Compound & Symmetry & Method & Resistivity times mean free path along worst axis [×10⁻¹⁶ Ω m²] \\
\hline
In$_{8}$La$_{2}$Sn & P4/mmm, no. 123 & r²SCAN & 18.7 \\